PET-OMat-S (machine-learned potential) predicts that ZrMoSi in Pnma, #62 has a volume of the conventional unit cell of 203.6 Å³, a number of atoms in the cell of 12 and a volume per atom of 16.97 Å³. r2SCAN predicts that SrCa3O4 in Pm-3m, #221 has a unit cell volume of 117.7 Å³ and a number of formula units Z of 1. r2SCAN predicts that CaCu2In in Fm-3m, #225 has a unit cell volume of 292.7 Å³ and a number of atoms in the cell of 16. r2SCAN+rVV10 predicts that InSn2Cl5 in I4/mcm, #140 has a cell volume V (32 atoms) of 865.0 Å³. vdW-DF3-opt2 gives GaAsTe in Pnma, #62 a volume of the unit cell (Z = 4) of 325.7 Å³. r2SCAN predicts that InGaSe2 in P4/mmm, #123 has a unit cell volume of 91.99 Å³ and a number of formula units Z of 1. r2SCAN-L gives ZrNbAlC in P-6m2, #187 a cell volume V of 126.1 Å³, a number of atoms in the cell of 8 and a volume per atom of 15.76 Å³. r2SCAN+rVV10 predicts that IrAsTe in Pca2_1, #29 has a cell volume V of 236.9 Å³, a number of formula units Z of 4 and a volume per atom of 19.74 Å³. MACE-MPA-0 (machine-learned potential) gives Mn3Co2NiSi6 in Cmmm a unit cell volume (Z = 2) of 317.3 Å³. BEEF-vdW gives Hf2NbTe6 in C2/m, #12 a conventional cell volume of 566.7 Å³, a number of formula units Z of 2 and a volume per atom of 31.48 Å³. LDA predicts that B1 barium selenide has a unit cell volume of 274.7 Å³ and a number of formula units Z of 4. r2SCAN predicts that Cr2RhIr in Pmmm, #47 has a volume of the unit cell of 54.44 Å³ and a number of atoms in the cell of 4.